ordered CoGa0.75Al0.25 [R-3m] by HSE06 hybrid DFT → cell volume (hexagonal axes) 272.3 Å³, number of atoms in the cell 24
AgMgSr2 [Amm2] by HSE06 hybrid DFT → unit cell volume 291.2 Å³, number of atoms in the cell 8